Calculated properties

Within SCAN+rVV10, Hg2MgSe4Zn in I-42m is found to have a unit cell volume of 420.6 Å³ and a number of formula units Z of 2.